Computed values

## Li3MnV(PO4)3 (space group P-1)
r²SCAN+U results
Mn 3d electron count per atom (filled states): 5.2
centre of gravity of the occupied Mn 3d states with respect to the top of the valence band: -2.02 eV
V 3d electron count per atom (filled states): 2.9
centre of gravity of the occupied V 3d states with respect to the top of the valence band: -3.94 eV
P 3p electron count per atom (filled states): 1.0
centre of gravity of the occupied P 3p states with respect to the top of the valence band: -6.30 eV